DFT results

| Crystal | Space group | Theory | Remark | Result |
|---|---|---|---|---|
| AlZn2CuS4 | #82 | DFT (r2SCAN) | - | magnetic moment per formula unit 0.00 μB |
| ZnSc2CaN | #123 | DFT (r2SCAN) | - | net magnetisation 0.42 μB per formula unit |
| RuHfCa2O6 | #87 | DFT (PBEsol) | another spin order may be lower | total magnetic moment per formula unit 2.0 μB |
| GaFe8 | #139 | OFR2 | - | net moment 17.79 μB/formula unit |
| NpAc3Na4S8 | #166 | r2SCAN+rVV10 | - | magnetic moment per formula unit 4.0 μB |
| PuCs2Br3Cl3 | #1 | PBEsol+U | another spin order may be lower | magnetic moment per formula unit 4.00 μB |
| LiMnPt2Sn2 | P-4m2 | DFT (LDA) | another spin order may be lower | net magnetisation 3.49 μB per formula unit |
| MoLuC2 | #194 | DFT (r2SCAN) | - | net magnetic moment per f.u. 0.00 Bohr magnetons |
| RuCrSr4O8 | #65 | r2SCAN+U | - | total spin moment 0.00 μB/formula unit |
| GaNbScC | #186 | DFT (r2SCAN) | - | total magnetic moment 0.00 μB per formula unit |
| sulvanite NbCu3Te4 | #215 | HSEsol | - | net magnetic moment per f.u. 0.00 Bohr magnetons |
| CoCO3 | R-3c | DFT (PBEsol) | other calculations of this phase find no net moment | magnetic moment 3.0 μB/formula unit |
| Ga2SeO5 | #71 | r2SCAN+rVV10 | - | total magnetic moment per formula unit 0.00 μB |
| RuPtCoNi5 | P4/mmm | r2SCAN+rVV10 | another spin order may be lower | total spin moment 8.32 μB per formula unit |
| Co2Mn2O8H3 | #1 | r2SCAN+rVV10 | - | total magnetic moment per formula unit 3.0 μB |
| Rb3AsS4 | I-43m | DFT (r2SCAN) | - | total spin moment per formula unit 0.00 μB |
| MoN | #156 | DFT (r2SCAN) | - | total magnetic moment 0.00 μB/formula unit |
| AlNiYb | #189 | DFT (r2SCAN) | - | magnetic moment per formula unit 0.00 μB |
| MnCa4O6 | #167 | DFT (r2SCAN) | - | net magnetic moment 0.00 μB per formula unit |
| Sr3La2Al2O7(O2)2 | C2/c | DFT (r2SCAN) | - | total spin moment 0.00 μB per formula unit |
| NiPtFe | #44 | BLYP | - | total magnetic moment 3.90 μB/formula unit |
| ZnMnGe | #139 | vdW-DF-cx | other calculations of this phase find no net moment | magnetic moment 2.21 μB per formula unit |
| RbFe2As2 | I4/mmm | hybrid DFT (HSE06) | other calculations of this phase find no net moment | net magnetic moment per f.u. 4.56 Bohr magnetons |
| Mo3Nb2O14 | #8 | DFT (r2SCAN) | - | net magnetic moment per f.u. 0.00 Bohr magnetons |
| InGaSeS2 | P-3m1 | r2SCAN+rVV10 | - | magnetic moment per formula unit 0.00 μB |
| MgP2TiSe6 | #5 | PBE+D3(BJ) | not the ground state | net moment per formula unit 1.05 μB |
| W2V5Ti | #139 | DFT (r2SCAN) | - | net magnetic moment 2.44 μB/formula unit |
| CoRu4Mo | #187 | DFT (r2SCAN) | another spin order may be lower | net magnetic moment 1.81 μB/formula unit |
| CaRb2P2O6 | #166 | hybrid DFT (HSE06) | - | magnetic moment 0.00 μB/formula unit |
| MnMg4O5 | #166 | MS2 | other calculations of this phase find no net moment | total magnetic moment 5.0 μB per formula unit |
| Pd6ZrY | #123 | DFT (r2SCAN) | - | net magnetic moment per f.u. 0.00 Bohr magnetons |
| NbTaTi2O8 | #71 | DFT (PBEsol) | another spin order may be lower | total magnetic moment 0.96 μB per formula unit |